DFT results

According to r2SCAN, MgSiN2 (space group P3m1) has a cell volume of 43.25 Å³ and a number of formula units Z of 1.

At the r2SCAN level, rhombohedral Bi shows a volume of the conventional unit cell (hexagonal axes) of 220.3 Å³ and a number of atoms in the cell of 6.

According to PBEsol, Y2Rh4AlGa3 (space group Amm2) has a cell volume V of 346.5 Å³ and a number of atoms in the cell of 20.

At the r2SCAN level, ordered Sn0.25Ge0.375Si0.375 (space group Amm2) shows a unit cell volume (16 atoms) of 392.6 Å³.

At the PBEsol level, ordered In0.75Ga0.25S (space group I-42m) shows a unit cell volume of 371.7 Å³, a number of atoms in the cell of 16 and a volume per atom of 23.23 Å³.

According to PBEsol, cubanite (CuFe2S3) (remark: it relaxed far from the starting structure) has a unit-cell volume of 356.4 Å³ and a number of formula units Z of 4.

According to r2SCAN, Cs2Cu3ZrF12 (cesium copper zirconium fluoride) (space group R-3m) has a conventional cell volume (hexagonal axes) of 907.7 Å³, a number of formula units Z of 3 and a volume per atom of 16.81 Å³.

According to TPSS, antiperovskite Sc3InN (space group Pm-3m) has a conventional cell volume of 88.40 Å³ and a number of atoms in the cell of 5.

At the PBEsol level, rock-salt ZnTe (space group Fm-3m) shows a unit cell volume of 180.1 Å³ and a number of atoms in the cell of 8.

According to rev-vdW-DF2, WReS4 (space group P-3m1) has a unit cell volume of 213.1 Å³ and a number of formula units Z of 2.

According to PET-OMAD-S (machine-learned potential), bcc Nb has a cell volume of 35.08 Å³ and a number of atoms in the cell of 2.

At the PBE level, ordered Hf0.5Ti0.5Si2 (space group Amm2) shows a volume of the conventional unit cell (12 atoms) of 184.7 Å³ and a volume per atom of 15.39 Å³.